Computed values

C₁₂H₁₃CuN₃O₈ (P1̄, No. 2) | r2SCAN+rVV10 | number of electrons in occupied 2p states per N atom 2.9 | occupied N 2p band center relative to the valence band maximum -6.13 eV | number of electrons in occupied 1s states per H atom 0.6 | occupied H 1s band center relative to the valence band maximum -5.95 eV | number of electrons in occupied 3d states per Cu atom 9.2 | occupied Cu 3d band center relative to the valence band maximum -1.92 eV
Ag₇AuSi₂O₈ (P1, No. 1) | r2SCAN | E_f -1.09 eV/atom
Y₃Ni₄In₄ (Immm, No. 71) | r2SCAN | N_4d(EF) of Y in states/(eV·Y atom) 0.83 | N_3d(EF) of Ni in states/(eV·Ni atom) 0.48 | N_5s(EF) of In in states/(eV·In atom) 0.045 | N_5p(EF) of In in states/(eV·In atom) 0.46
In₂ScAl₂N₅ (R3m, No. 160), lattice fixed to that of In₂GaAl₂N₅ | PBEsol (remark: without LO-TO splitting) | ω_max(Γ) 832 cm⁻¹
LaPdSnGe (Cmcm, No. 63) | r2SCAN | calculated band gap 0.00 eV
defect chalcopyrite HgIn₂Se₄ | HSE06 + spin-orbit coupling | Seebeck coefficient S of the undoped material at 900 K -539 μV/K
Ti₄AgAl₅ (P4/mmm, No. 123), uniaxially strained by +2.4% along [001], zero transverse strain | HSE06 | calculated band gap 0.00 eV
TaRh₃Zn₂ (P4/mmm, No. 123) | vdW-DF-C09 (remark: doubtful: it includes the strain energy of another functional's geometry) | E_f -0.56 eV/atom